Q: What does GFN1-xTB (tight binding) give for AgCu2Cl4 (I-4)?
A: The cell volume V (Z = 2) is 374.6 Å³.

Task: estimate the r²SCAN result for Ba4YBi2NbO12 (P2/m).
Answer: cell volume V 316.4 Å³ and number of formula units Z 1

Task: estimate the r2SCAN+SOC result for HfNb2TaN4 (P3m1).
Answer: cell volume V 86.73 Å³ and number of atoms in the cell 8

Task: estimate the PBE result for Nb3Fe8Al (P3m1).
Answer: cell volume V 155.2 Å³ and number of formula units Z 1

Q: What does r²SCAN give for MgZr6Fe2 (Immm)?
A: The cell volume V (Z = 4) is 738.4 Å³ and the volume per atom is 20.51 Å³.

Q: What does PET-OMat-S (machine-learned potential) give for LaCo3NiZn (P-6m2)?
A: The cell volume V (6 atoms) is 90.07 Å³.

Task: estimate the PBEsol result for Hf4CN2 (I-4m2).
Answer: cell volume V (14 atoms) 186.4 Å³ and volume per atom 13.32 Å³

Task: estimate the r²SCAN result for Cd3MgZnSeTe4 (C222).
Answer: cell volume V 1289 Å³ and number of formula units Z 4